First-principles data

## amorphous Ge37Te30S19Se14
r²SCAN+rVV10 results
remark: a learned potential made the glass
density: 4.480 g/cm³
Young's modulus: 20.881 GPa
mean coordination: 2.730
mean bond length: 2.473 Å
formation energy: -0.096 eV/atom